Computed values

Calculations on substitutional As on the S site (As_S) in zinc-blende ZnS with HSE06 hybrid DFT yield a PL FWHM (300 K, electron capture, initial charge 0) of 0.40 eV.
Calculations on N on S's site in 1T-PtS2 [P-3m1] with r²SCAN+rVV10 with HSE06 band edges yield an emission bandwidth at room temperature for hole capture by a center of charge -1 of 0.28 eV.
With r²SCAN with HSE06 band edges, we obtain for N on Si's site in orthorhombic Sr2Si [Pnma] an emission bandwidth at room temperature for hole capture by a center of charge 0 of 0.28 eV.
Calculations on Li on Mg's site in Mg3(BO3)2 [Pnnm] (site 2a at 0 0 0) with r²SCAN with HSE06 band edges (remark: further charges may be stable) yield a PL FWHM (300 K, electron capture, initial charge 0) of 0.84 eV.
Calculations on the Cr interstitial (Cr_i) in beta-silicon nitride [P6_3/m] with HSE06 hybrid DFT (remark: further charges may be stable) yield a PL FWHM (300 K, electron capture, initial charge +2) of 0.63 eV.
With r²SCAN with HSE06 band edges, we obtain for interstitial Hf in BaHf2O5 [C2/m] (remark: further charges may be stable) an emission bandwidth at room temperature for hole capture by a center of charge +3 of 0.74 eV.
Calculations on F on O's site in Na3SbO3 [I-43m] with r²SCAN with HSE06 band edges yield a PL FWHM (300 K, electron capture, initial charge +1) of 0.61 eV.
With r²SCAN with HSE06 band edges, we obtain for antisite S on the Cd sublattice (S_Cd) in Zn3CdS4 [P-43m] an emission bandwidth at room temperature for hole capture by a center of charge -1 of 0.59 eV.
With r²SCAN with HSE06 band edges, we obtain for substitutional vanadium on the Zn site in BeZnSe2 [I-42d] a PL FWHM (300 K, electron capture, initial charge +1) of 0.34 eV.
With r²SCAN with HSE06 band edges, we obtain for a vacancy on the S sublattice (V_S) in YPS4 (yttrium thiophosphate) [I4_1/acd] (Wyckoff site 32g, x = 0.09, y = 0.11, z = 0.0) (remark: further charges may be stable) a PL FWHM (300 K, electron capture, initial charge +1) of 0.57 eV.
Calculations on S vacancy in GaS [R-3m] with r²SCAN+rVV10 with HSE06 band edges yield an emission bandwidth at room temperature for hole capture by a center of charge -1 of 0.39 eV.
Calculations on F on S's site in W2SeS3 [Pm] (site 1b at -0.0 0.5 0.75) with r²SCAN+rVV10 with HSE06 band edges yield an emission bandwidth at room temperature for hole capture by a center of charge 0 of 0.36 eV.